Compound; Space group; Case; Theory; Remark; Result
FeSnRuO6; P42nm; -; r2SCAN+U; -; "modulus of rigidity 92.9 GPa; E 243 GPa; Poisson's coefficient ν 0.31; ρ_calc 6.18 g/cm³; bulk modulus 207 GPa; universal anisotropy 2.1"
rhombohedral CrTi2ZrN4; R3m; -; MACE-MPA-0 (machine-learned potential); without LO-TO splitting; ω_max(Γ) 528 cm⁻¹
tetragonal PtSnO4; I4/m; -; DFT-HSE06; -; calculated minimum vertical gap between the valence and conduction bands 3.32 eV
triclinic K2CrMoN4; P1; -; DFT-r2SCAN; -; formation energy from the elements -0.58 eV/atom
baddeleyite (zirconium(IV) oxide); -; complex formed by a C-on-O substitution and a Mg-on-Zr substitution; DFT-HSE06; "the host may rearrange around C_O–Mg_Zr(+6); C_O–Mg_Zr(+6) may not be converged"; "metastable (+6/+5) defect level above the top of the valence band 1.16 eV; metastable (+6/+5) defect level below the bottom of the conduction band 4.05 eV"
orthorhombic LaRh2Ga; Pmmn; -; DFT-r2SCAN; -; "La 5d projected DOS at the Fermi level (states/eV per La atom) 0.29; La 4f projected DOS at the Fermi level (states/eV per La atom) 0.041; Rh 4d projected DOS at the Fermi level (states/eV per Rh atom) 0.25; Ga 4s projected DOS at the Fermi level (states/eV per Ga atom) 0.047; Ga 4p projected DOS at the Fermi level (states/eV per Ga atom) 0.33"
zircon-type holmium vanadate; -; (101) surface, outermost layer Ho, subsurface 2 O; DFT-r2SCAN; 4f levels left out; calculated electronic band gap of the surface 3.10 eV
β-AlGaO3/β-Al1.5In0.25Ga0.25O3 interface, coherently strained to (001)-oriented β-Al1.5In0.25Ga0.25O3; -; -; a dielectric-dependent hybrid + spin-orbit coupling; this method failed a lab check: barrier for holes; barrier height for holes going from the first layer to the second layer 0.122 eV
triclinic SrMn2(P2O7)2; P-1; -; r2SCAN+U; without LO-TO splitting; ω_max(Γ) 1222 cm⁻¹
orthorhombic KCuO2 (potassium cuprate(III)); Cmcm; -; DFT-HSE06; -; "calculated minimum vertical gap between the valence and conduction bands 3.36 eV; calculated E_gap with SO coupling 2.97 eV"
tetragonal SrZrTiIr2; I-4m2; -; DFT-r2SCAN; -; formation energy from the elements -0.71 eV/atom
Th7Ir3; P63mc; 193Ir Mössbauer spectrum; DFT-r2SCAN; -; chemical isomer shift of Ir relative to iridium metal 2.77 mm/s
orthorhombic Ti5Co6Pd; Cmmm; -; DFT-r2SCAN; -; incompressibility 168 GPa
rhombohedral AlB6Sb7; R3; -; DFT-r2SCAN; -; volume per atom 19.6 A^3/atom
triclinic RbCdGeAs2; P-1; -; r2SCAN+rVV10; -; "Wulff shape elongation 1.37; flatness of the Wulff polyhedron 1.2; Wulff area ratio A_{hkl}/A_total for the dominant form 25 %; average surface energy of the equilibrium crystal shape 0.47 J/m^2; 5 nm particle formation energy -0.295 eV/atom; sphericity of the equilibrium crystal shape 0.897"
tetragonal La3MnN5; I4/mcm; -; DFT-r2SCAN; -; "modulus of rigidity 68 GPa; E 174 GPa"
orthorhombic Ta5NbMo6; Immm; -; DFT-r2SCAN; -; calculated E_gap with SO coupling 0.00 eV
double perovskite strontium magnesium tungstate; I4/m; vacant W site; r2SCAN with HSE06 band edges; -; "(+4/+3) defect level below the bottom of the conduction band 4.05 eV; (+3/+2) defect level above the top of the valence band 1.36 eV; (+3/+2) defect level below the bottom of the conduction band 3.10 eV; (+2/+1) defect level above the top of the valence band 1.98 eV; (+2/+1) defect level below the bottom of the conduction band 2.48 eV"
tetragonal MgNiAu2; P4/mmm; -; DFT-r2SCAN; -; "nearest-neighbour bond length d(Mg–Au) 2.75 angstrom; nearest-neighbour bond length d(Ni–Au) 2.75 angstrom"
orthorhombic SrUO4 (strontium monouranate); Pbcm; for T = 300 K; DFT-r2SCAN; -; "frequency at which the normalised accumulated lattice thermal conductivity reaches 50% 64 cm⁻¹; frequency at which the normalised accumulated lattice thermal conductivity reaches 90% 441 cm⁻¹"
BaNi3Si2; P63/mmc; -; DFT-r2SCAN; -; "modulus of rigidity 38.8 GPa; E 103 GPa; Poisson's coefficient ν 0.33; ρ_calc 6.09 g/cm³; bulk modulus 96.5 GPa; universal anisotropy 0.82"
tetragonal Ga2Te3 (gallium sesquitelluride); I41md; for T = 300 K; r2SCAN+rVV10; -; "frequency below which phonons contribute 50% of κL in 100 nm grains 40 cm⁻¹; frequency below which phonons contribute 90% of κL in 100 nm grains 107 cm⁻¹"
Cs2UBr2F4; Immm; -; r2SCAN+U; -; net spin moment 0.22 μB per atom
monoclinic YFe2O4; C2/m; -; DFT-r2SCAN; -; average spin moment per Fe atom including induced moments 4.37 μB